With r2SCAN+rVV10, we obtain for Zr2N2ICl in Pmmn a volumetric mass density of 4.72 g cm⁻³, a signed distance to the hull of all other phases (positive above) of 39 meV per atom and a cohesive energy Ec of 5.94 eV atom⁻¹. Calculations on KSn(SO4)F in P-1 with r2SCAN+rVV10 yield a volumetric mass density of 3.58 g cm⁻³, a signed distance to the hull of all other phases (positive above) of 74 meV per atom and a cohesive energy Ec of 4.42 eV atom⁻¹. With r2SCAN, we obtain for SiO2 in P61 a volumetric mass density of 2.01 g cm⁻³, a signed distance to the hull of all other phases (positive above) of 12 meV per atom and a cohesive energy Ec of 6.46 eV atom⁻¹. In the lab, SiO2 (amorphous, fused quartz) shows a density of 2200 kg/m³ (298 K). In the lab, SiO2 (α-tridymite) shows a cohesive energy of 6.3675 eV per atom (0 K). Calculations on CaFe2PdO5 in P4/mbm with r2SCAN yield a volumetric mass density of 5.49 g cm⁻³, a signed distance to the hull of all other phases (positive above) of 136 meV per atom and a cohesive energy Ec of 5.00 eV atom⁻¹. With r2SCAN, we obtain for NaAuH3 in C2/m a volumetric mass density of 6.45 g cm⁻³, a signed distance to the hull of all other phases (positive above) of 55 meV per atom and a cohesive energy Ec of 2.43 eV atom⁻¹. Calculations on KTh2SbTe3 in Cc with r2SCAN+rVV10 yield a volumetric mass density of 7.54 g cm⁻³, a signed distance to the hull of all other phases (positive above) of 81 meV per atom and a cohesive energy Ec of 4.71 eV atom⁻¹. Calculations on BaPtSi in P213 with r2SCAN yield a volumetric mass density of 8.04 g cm⁻³, a cohesive energy Ec of 5.21 eV atom⁻¹ and a D(EF) of 0.21 per eV per atom. With r2SCAN+D4, we obtain for Hg2AuSe2F in C2/m a volumetric mass density of 8.58 g cm⁻³ and a signed distance to the hull of all other phases (positive above) of 58 meV per atom. Calculations on RuBe in Pm-3m with r2SCAN yield a volumetric mass density of 8.60 g cm⁻³, a cohesive energy Ec of 5.20 eV atom⁻¹ and a D(EF) of 0.893 per eV per atom. With r2SCAN, we obtain for Li3HSe in Pm-3m a volumetric mass density of 2.75 g cm⁻³ and a cohesive energy Ec of 2.93 eV atom⁻¹. With r2SCAN, we obtain for Ba(ClO4)2 in C2/m a volumetric mass density of 3.65 g cm⁻³, a signed distance to the hull of all other phases (positive above) of 86 meV per atom and a cohesive energy Ec of 3.23 eV atom⁻¹. When Ba(ClO4)2 (hexagonal) is measured, the density is 3.681 g/cm³ (298 K). Calculations on Ba2ZnP2 in Ibam with r2SCAN yield a volumetric mass density of 4.65 g cm⁻³, a signed distance to the hull of all other phases (positive above) of -53 meV per atom and a cohesive energy Ec of 3.57 eV atom⁻¹. With r2SCAN+rVV10, we obtain for NbSe2IBr in Cm a volumetric mass density of 5.40 g cm⁻³, a signed distance to the hull of all other phases (positive above) of 10 meV per atom and a cohesive energy Ec of 3.80 eV atom⁻¹. With PBE, we obtain for KBaSb in Pnma a volumetric mass density of 3.77 g cm⁻³, a signed distance to the hull of all other phases (positive above) of 18 meV per atom and a cohesive energy Ec of 2.61 eV atom⁻¹. With rev-vdW-DF2, we obtain for LiRuSn4 in I4/mcm a volumetric mass density of 7.75 g cm⁻³, a signed distance to the hull of all other phases (positive above) of -33 meV per atom and a D(EF) of 0.45 per eV per atom. Calculations on MnScO4 in I41/a with r2SCAN yield a volumetric mass density of 4.42 g cm⁻³, a signed distance to the hull of all other phases (positive above) of 177 meV per atom and a cohesive energy Ec of 5.56 eV atom⁻¹.